Calculated properties

Calculations on Co₆OF₁₁ (P1) with HSE yield a maximum absolute site-projected moment within Co spheres of 2.87 μB and a maximum absolute site-projected moment within O spheres of 0.35 μB.

Calculations on Hf2Ir3Si (R-3m) with r²SCAN yield a bare plasma frequency ωpl of 4.54 eV, an rms band velocity at the Fermi level of 5.35 ×10⁵ m/s, a product of electrical resistivity ρ and carrier mean free path λ of 13.3 ×10⁻¹⁶ Ω m², a minimum plasma energy ħω_p of 3.86 eV, a ħω_p (max) of 5.65 eV and a ρλ along the most favorable axis of 9.19 ×10⁻¹⁶ Ω m².

With PBEsol+DMFT, we obtain for calcium iron nitride (Ca₃FeN₃) (Cmcm) a largest persistent d-electron local moment in the paramagnet of 2.624 μB and a maximum short-time (τ = 0) d-shell moment of 2.891 μB.

With r²SCAN, we obtain for K3Ta2TcO8F (P4/mmm) a formation enthalpy of -2.62 eV per atom.

Calculations on C₁₆H₆Cl₂N₄ (P2₁/c) with r²SCAN (remark: doubtful) yield a directional harmonic mean hole mass ⟨1/mh*⟩⁻¹ of 3.147 m_0.

With GGA-PBEsol, we obtain for manganese beryllium selenide (MnBe₃Se₄) (P-43m) (remark: not the ground state) a longitudinal wave speed cL in a polycrystal of 5.121 km/s, a vt (polycrystal) of 2.732 km/s, a θD^el of 342.6 K and a directional harmonic mean hole mass ⟨1/mh*⟩⁻¹ of 0.696 m_0.

With r2SCAN + spin-orbit coupling, we obtain for holes in SrHCl (P4/nmm) (remark: The holes are so heavy that they may hop rather than move in bands, which the calculation assumes) a 300 K Seebeck coefficient when doped to 1e+18 carriers per cubic centimeter of 790 uV/K, a 300 K Seebeck coefficient when doped to 1e+19 carriers per cubic centimeter of 592 uV/K, a 300 K Seebeck coefficient when doped to 1e+20 carriers per cubic centimeter of 393 uV/K and a 300 K Seebeck coefficient when doped to 1e+21 carriers per cubic centimeter of 191 uV/K.

Calculations on copper scandium neptunium oxide (CuSc₂NpO₈) (C2/m) with r²SCAN yield an n-type DOS effective mass of 1.4 m_0, a conduction-band effective DOS at 300 K of 4.2e+19 cm⁻³, an E_CB2 − E_CB1 of 0.15 eV, a hole effective mass of 2.9 m_0, a density-of-states mass md* for holes of 4.8 m_0 and an effective density of states in the valence band at 300 K of 2.6e+20 cm⁻³.

With r²SCAN, we obtain for bismuth magnesium zinc oxide (Bi₃MgZn₂O₈) (P-1) a mean atoms-in-molecules (AIM) basin volume for Bi of 19.3 Å3, a mean atoms-in-molecules (AIM) basin volume for Mg of 4.8 Å3, a mean atoms-in-molecules (AIM) basin volume for Zn of 11.2 Å3 and a mean atoms-in-molecules (AIM) basin volume for O of 14.8 Å3.

Calculations on molybdenum ferrite (Fe₂MoO₄) (C2/m) (at 600 K) with r2SCAN+U yield a lattice thermal conductivity (kL) of 8.6 W/m·K, a kL (no isotope scattering) of 8.6 W/m·K, a lattice thermal conductivity including grain-boundary scattering (100 nm grains) of 5.7 W/m·K, a lattice thermal diffusivity αL of 2.5 mm²/s, a CV/V of 3.38 MJ/(m³ K) and a heat-capacity-weighted anharmonic linewidth-to-frequency ratio in percent of 2.6.

With r²SCAN, we obtain for the 121Sb Mössbauer spectrum of NiTi₃Sb₂(PO₄)₆ (R3) an average Mössbauer isomer shift (IS) referenced to InSb of -5.95 mm/s.

Calculations on FePtAu2 (P4mm) with r²SCAN yield a σ_abs/V for a small spherical nanoparticle in water at λ = 400–700 nm of 16 μm²/μm³ and a σ_abs/V for a small spherical nanoparticle in water at λ = 700–1350 nm of 4.3 μm²/μm³.

Calculations on intermetallic AgPdNiGa (Pmmm) with DFT-LDA yield a density of electronic states g(E) within roughly 0.2 eV on either side of the Fermi level of 0.279 states/eV per atom.

With r²SCAN, we obtain for strontium nickel zinc germanide (SrNiZnGe₂) (I4mm) a theoretical density of 6.253 g/cm³, a nearest-neighbor distance averaged over all atoms of 2.557 angstrom, a cell length a of 4.334 angstrom, a lattice parameter c of 10.10 angstrom and a mean Zn-site bond distance (CN = 5) of 2.655 angstrom.

With r2SCAN+U, we obtain for sodium terbium molybdenum oxide (Na₃TbMo₂O₆) (C2/m) a hole effective mass at 13° from the a axis of 3.6 m_0, a hole effective mass along [010] of 4.4 m_0 and a hole effective mass at 13° from the c* axis of 5.2 m_0.

With r²SCAN, we obtain for Y2Cu3Ga (Imm2) an interband contribution to ε2 at 0.5 eV of 104, an interband contribution to ε2 at 0.75 eV of 60, an interband contribution to ε2 at 1 eV of 33, an interband contribution to ε2 at 1.25 eV of 22, an interband contribution to ε2 at 1.5 eV of 17 and an interband contribution to ε2 at 2 eV of 9.6.

Calculations on Tl₂PmP₂S₇ (C2/m) with r2SCAN+rVV10 yield a me* along b of 0.58 m_0, a me* at 3° from the ab-plane normal of 1.3 m_0 and an effective mass of electrons at an angle of 3° to the crystallographic a axis of 4.6 m_0.

With r2SCAN+rVV10, we obtain for Sn₃Zn₃Te₅Se (Cm) a softest optical mode frequency at q = 0 (negative if unstable) of 33.88 cm^-1.

With r²SCAN, we obtain for intermetallic ZnGa₂Al₃ (P-1) a Zn-3d N(EF) per eV per Zn atom of 0.014, a Ga-4s N(EF) per eV per Ga atom of 0.12, a Ga-4p N(EF) per eV per Ga atom of 0.26 and an Al-3p N(EF) per eV per Al atom of 0.24.

With r²SCAN, we obtain for yttrium platinum copper arsenide (Y₂Pt₄CuAs₃) (P-4m2) a CIE 1976 lightness of 73, a CIELAB a* of 1, a CIE 1976 b* coordinate of 2 and a metric chroma C*ab of 2.

With r²SCAN, we obtain for ordered Ga₀.₅Al₀.₂₅In₀.₂₅As₀.₇₅Sb₀.₂₅ (Cm) (+2% biaxial strain in the (100) plane) an E_strained − E_unstrained of 8.857 meV/atom and an avg. in-plane stress (+ = tension) of 2.677 GPa.

With r2SCAN+rVV10, we obtain for cesium hafnium chloride (CsHfCl₁₄) (P1) a total spin moment M_spin with spin–orbit coupling (SOC) of 1.00 μB per formula unit.

With r²SCAN, we obtain for intermetallic Sc₃Ag₂Zn (P-3m1) a modulus of elasticity in shear of 38.6 GPa, a Young's modulus of 101 GPa, a lateral contraction ratio ν of 0.31, a theoretical density of 5.91 g/cm³, an incompressibility K of 86.7 GPa and a universal elastic anisotropy (AU) of 1.0.

With HSE06 + spin-orbit coupling, we obtain for holes in K2GeAs2 (Ibam) a 300 K Seebeck coefficient when doped to 1e+18 carriers per cubic centimeter of 566 uV/K, a 300 K Seebeck coefficient when doped to 1e+19 carriers per cubic centimeter of 369 uV/K, a 300 K Seebeck coefficient when doped to 1e+20 carriers per cubic centimeter of 188 uV/K and a 300 K Seebeck coefficient when doped to 1e+21 carriers per cubic centimeter of 69 uV/K.